Calculated properties

DFT-PBEsol run on ZrTi3C2 (zirconium titanium carbide) (Pm) finished: room-temperature resistivity = 29.9 micro-ohm cm